DFT results

1. CeS4Tl2Y (No. 10): r2SCAN+rVV10 unit cell volume 215.5 Å³, number of formula units Z 1
2. AmCl8Fr2 (No. 12): r2SCAN+rVV10 unit cell volume (22 atoms) 764.5 Å³
3. zinc-blende gallium bismuthide: MACE-MPA-0 (machine-learned potential) unit cell volume (8 atoms) 259.8 Å³, volume per atom 32.47 Å³
4. AsBiK6 (No. 187): r2SCAN conventional cell volume (Z = 1) 330.1 Å³
5. AsBe2PSr (No. 107): PBEsol volume of the conventional unit cell 171.3 Å³, number of formula units Z 2
6. As5Ga3In3N (No. 6): LDA unit cell volume 270.0 Å³, number of formula units Z 1
7. Cu2SiTe3 (No. 9): r2SCAN+rVV10 cell volume (Z = 4) 614.4 Å³
8. Ba5OSb2Se (No. 123): WC volume of the conventional unit cell (9 atoms) 324.1 Å³
9. CsF3Tl (No. 225): PET-MAD-S 1.6 (machine-learned potential) unit cell volume (Z = 8) 875.0 Å³, volume per atom 21.87 Å³
10. GdFe2B2 (I4/mmm): PBEsol unit cell volume (10 atoms) 120.6 Å³, volume per atom 12.06 Å³
11. BiInTe3 (No. 8): HSE06+D3(BJ) (remark: doubtful) unit-cell volume 307.6 Å³, number of atoms in the cell 10
12. Al4CaCd (No. 216): mBEEF unit-cell volume (24 atoms) 489.5 Å³